DFT results

Formula, Space group, Case, Theory, Remark, Result
ScHf3TiMoN6, C2, (021) surface, DFT (r2SCAN), -, γ_surf 1.95 J m⁻²
CsTl4Sb2, Cmmm, -, r2SCAN+rVV10, -, orbital-resolved DOS at EF for Tl 6s (eV⁻¹ per Tl atom) 0.071; orbital-resolved DOS at EF for Tl 6p (eV⁻¹ per Tl atom) 0.29; orbital-resolved DOS at EF for Sb 5s (eV⁻¹ per Sb atom) 0.035; orbital-resolved DOS at EF for Sb 5p (eV⁻¹ per Sb atom) 0.29
Lu3RhO6, #148, -, hybrid DFT (HSE06), -, calculated band-gap energy 3.90 eV
ZrNbMo4, #164, same cell size and shape as WNbMo4, hybrid DFT (HSE06), -, wavenumber of the lowest-lying optical phonon at the Brillouin zone centre (negative if imaginary) 177.1 cm⁻¹
Y4ScS4, #87, -, PET-MAD-S 1.6 (machine-learned potential), without LO-TO splitting, highest phonon wavenumber at q = 0 (without LO–TO splitting) 305 cm⁻¹
Li4SeS, #141, -, hybrid DFT (HSE06), -, calculated band-gap energy 4.02 eV
half-Heusler LuNiBi, F-43m, -, DFT (r2SCAN), -, energy separation between the two highest valence bands 0.00 eV
C12H12CuN2O6, #9, -, r2SCAN+rVV10, -, electron DOS mass mde 15 m0; 300 K effective density of conduction-band states NC 1.4e+21 cm⁻³; energy difference from the first conduction band to the next with the same spin 0.68 eV; density of states effective mass of holes 13 m0; effective density of states in the valence band at 300 K 1.2e+21 cm⁻³; splitting between the top valence band and the next same-spin band 0.31 eV
delta-Ti3Hg, -, -, DFT (r2SCAN), -, electronic density of states at the Fermi level N(EF) 0.60 per eV per atom
CsKBeH4, #63, -, DFT (r2SCAN), -, conduction-band effective mass 0.78 m0
BaPd2In2, I4/mmm, -, DFT (r2SCAN), -, electronic density of states at the Fermi level N(EF) 0.40 per eV per atom
Ti5Nb2Mo4, #2, -, DFT (r2SCAN), -, optical reflectivity R at 450 nm 54 %; optical reflectivity R at 550 nm 59 %; optical reflectivity R at 633 nm 61 %; optical reflectivity R at 650 nm 62 %